ThNiAs in I41md; r²SCAN; unscreened plasma energy of free electrons: 2.70 eV; least unscreened plasma energy over polarisations: 2.02 eV; lowest plasmon: 15.19 eV; sunlight absorbed by an opaque piece: 52 %; daylight through a 10 nm film: 25 %; width of hyperbolic range: 0.00 eV
RbSbSeTe in R3m; HSE; volume: 33.9 Å³/atom
Ca6Ge5N2 in Pmmn; HSE; computed band gap: 0.00 eV
CdAlPTe in R3m; HSE12; mean electron mass: 0.16 m_e